DFT results

AM05 run on orthorhombic ErSi in Cmcm finished: cell volume (Z = 4) = 162.2 Å³
PBEsol run on tetragonal GeMgRb2Te4 in I-42m finished: cell volume = 543.2 Å³, number of formula units Z = 2
LDA run on InSb finished: cell volume (8 atoms) = 269.7 Å³
r2SCAN run on KCaAlH6 in P312 finished: cell volume (Z = 1) = 138.1 Å³
r2SCAN run on tetragonal GePd6PtTe2 in I4mm finished: cell volume (20 atoms) = 340.0 Å³
r2SCAN run on trigonal Cs3O8RbRu2 in P-3m1 finished: cell volume (14 atoms) = 310.1 Å³
r2SCAN run on arsenopyrite-type RuSbTe in P21/c finished: cell volume = 269.3 Å³, number of atoms in the cell = 12
MS1 run on monoclinic Bi2S3SbSc6 in C2/m finished: cell volume = 524.7 Å³, number of formula units Z = 2, volume per atom = 21.86 Å³
EAM (force field) run on CoNi5Al6 in P2/m finished: cell volume = 137.0 Å³, number of formula units Z = 1
PET-OMAD-S (machine-learned potential) run on monoclinic Al3As3PSb in Pm finished: cell volume = 183.4 Å³, number of formula units Z = 1
LDA run on Bi2InSbTe6 in Cm finished: cell volume = 638.0 Å³, number of atoms in the cell = 20
PET-OMat-S (machine-learned potential) run on SrPt2Ge in R-3m finished: cell volume (hexagonal axes) = 270.1 Å³, number of atoms in the cell = 12